Task: estimate the r2SCAN+rVV10 result for InSe(0001) [P6_3/mmc]/orthorhombic Ag3PSe4(010).
Answer: work of separation 0.251 J/m2, d_min (film–substrate) 3.51 Å and interface dipole -0.0950 eV